Formula & Symmetry & Functional & Calculated band gap [eV] \\
\hline
ordered Cd$_{0.25}$Hg$_{0.5}$Zn$_{0.25}$S & No. 42 & MN15 & 2.74 \\
F48 Pb1 S7 Sn32 & No. 146 & HSE & 1.27 \\